Simulation summary

Compound & Space group & Case & Functional & Result \\
\hline
Sc4GeS2 & I41/amd & - & r²SCAN & incompressibility 92 GPa \\
Ta$_2$NbRh$_3$ & No. 123 & - & r²SCAN & wavelength of the reflectance dip 740 nm; reflectance at the dip minimum 51 % \\
Sn$_7$C & No. 38 & - & SG4 & density of states within about 0.2 eV of the Fermi energy 0.302 states/eV per atom \\
AgAuF$_5$ (010) surface & No. 2 & outermost layer half a plane of Au, subsurface F & r²SCAN & half the trace of the surface stress tensor (tensile positive) 0.4 N/m \\
Sr$_4$Mg$_4$SnPb$_3$ & No. 6 & at the lattice parameters of Sr$_4$Mg$_4$Ga$_3$Sn & r²SCAN & mean nearest-neighbour (NN) spacing 3.051 Å; average first-shell bond length around the Pb site 3.161 Å \\
Tb$_3$Se$_4$ & No. 220 & - & r²SCAN & Im ε$_{inter}$ at ħω = 3 eV 3.0; Im ε$_{inter}$ at ħω = 5 eV 11 \\
Sc$_2$MgIn$_3$ & No. 65 & - & r²SCAN & Mg–In nearest-neighbor distance 3.10 Å; Sc–In nearest-neighbor distance 3.10 Å \\
ZnCN2 & I-4m2 & - & PET-OMat-S (machine-learned potential) & softest optical mode frequency at q = 0 (negative if unstable) 188.1 1/cm \\